Formula, Symmetry, System, Functional, Remark, Unpaired electrons (charge 0), Unpaired electrons (charge -1)
Al1 B6 O18 Sr6 Y1, No. 148, Li at the Sr position, r2SCAN with HSE06 band edges, further charges may be stable, 1, 0.00
Cu1 La3 Se7 Si1, No. 173, Mg at the La position, r2SCAN+rVV10 with HSE06 band edges, further charges may be stable, 1, 0.00